Simulation summary

r2SCAN+rVV10 gives tetragonal Cs₂Yb₂BiP (No. 99) a mean Bader charge (Cs) of 0.65 e, a mean Bader charge (Yb) of 1.28 e, a mean Bader charge (Bi) of -1.85 e and a mean Bader charge (P) of -2.00 e.
r2SCAN+rVV10 gives BaScBi (I4/mmm) a mean Bader charge (Ba) of 1.09 e, a mean Bader charge (Sc) of 0.86 e and a mean Bader charge (Bi) of -1.95 e.
r2SCAN+rVV10 predicts that monoclinic Sn₂(OH)₂Cl₆·5H₂O (No. 15) has a mean Bader charge (Sn) of 2.38 e, a mean Bader charge (O) of -1.26 e, a mean Bader charge (H) of 0.64 e and a mean Bader charge (Cl) of -0.61 e.
DFT-r2SCAN predicts that tetragonal MgAg₂Au (No. 119) has a mean Bader charge (Mg) of 1.60 e, a mean Bader charge (Ag) of -0.30 e and a mean Bader charge (Au) of -1.00 e.
r2SCAN+rVV10 predicts that rhombohedral Rb₃CePu₃S₈ (No. 166) has a mean Bader charge (Rb) of 0.81 e, a mean Bader charge (Ce) of 1.92 e, a mean Bader charge (Pu) of 1.88 e and a mean Bader charge (S) of -1.25 e.
DFT-r2SCAN gives SrCu2O3 (Cmmm) a mean Bader charge (Sr) of 1.60 e, a mean Bader charge (Cu) of 1.05 e and a mean Bader charge (O) of -1.23 e.
DFT-r2SCAN gives alpha-PdBi₂ a mean Bader charge (Pd) of -0.51 e and a mean Bader charge (Bi) of 0.25 e.
DFT-r2SCAN predicts that Mg4Pt2In3 (C2/m) has a mean Bader charge (Mg) of 1.55 e, a mean Bader charge (Pt) of -2.41 e and a mean Bader charge (In) of -0.46 e.
DFT-r2SCAN gives cubic SrMg₃ (No. 225) a mean Bader charge (Sr) of 1.09 e and a mean Bader charge (Mg) of -0.36 e.
DFT-r2SCAN gives hexagonal Sc₆ZnBi₂ (No. 189) a mean Bader charge (Sc) of 1.21 e, a mean Bader charge (Zn) of -2.88 e and a mean Bader charge (Bi) of -2.18 e.
r2SCAN+U predicts that monoclinic Cr₂V₄O₁₃ (No. 14) has a mean Bader charge (Cr) of 1.99 e, a mean Bader charge (V) of 2.32 e and a mean Bader charge (O) of -1.02 e.
r2SCAN+rVV10 predicts that Sr2Au2Bi3 (C2/m) has a mean Bader charge (Sr) of 1.40 e, a mean Bader charge (Au) of -1.00 e and a mean Bader charge (Bi) of -0.27 e.
DFT-r2SCAN predicts that Ca4Au3In (Pmm2) has a mean Bader charge (Ca) of 1.38 e, a mean Bader charge (Au) of -1.49 e and a mean Bader charge (In) of -1.06 e.
DFT-r2SCAN predicts that tetragonal Ta₅Mo₄Co (No. 123) has a mean Bader charge (Ta) of 0.63 e, a mean Bader charge (Mo) of -0.58 e and a mean Bader charge (Co) of -0.87 e.
DFT-r2SCAN predicts that monoclinic Sr₂PdZrO₆ (No. 14) has a mean Bader charge (Sr) of 1.63 e, a mean Bader charge (Pd) of 1.55 e, a mean Bader charge (Zr) of 2.60 e and a mean Bader charge (O) of -1.23 e.
DFT-r2SCAN predicts that tetragonal Sc₃Ru₂Rh (No. 123) has a mean Bader charge (Sc) of 1.51 e, a mean Bader charge (Ru) of -1.52 e and a mean Bader charge (Rh) of -1.47 e.